DFT results

[r2SCAN+rVV10] NaI(100) with a SiC2N4(110) overlayer: shortest distance across the interface = 2.38 Å
[r2SCAN+rVV10] Fm-3m NdSe(100) on Fm-3m Na2O(110): shortest distance across the interface = 2.17 Å, dipole potential step across the interface = 1.09 eV
[r2SCAN+rVV10] Mg4Nb2O9(0001) with a fcc Co(111) overlayer: shortest distance across the interface = 2.76 Å, dipole potential step across the interface = 1.43 eV
[r2SCAN+rVV10] t-HfO2(001) with a MoN(10-10) overlayer: shortest distance across the interface = 1.99 Å